Calculated properties

V5WRu4 [#123] / optPBE-vdW / volume of the unit cell (Z = 1) 138.7 Å³
Y5Te [#123] / PBEsol / volume of the conventional unit cell (Z = 1) 176.3 Å³
La8Al3Ge9 [#12] / r2SCAN / unit-cell volume (40 atoms) 990.8 Å³
BiInF6 [#148] / r2SCAN+rVV10 / conventional cell volume (hexagonal axes, 24 atoms) 374.9 Å³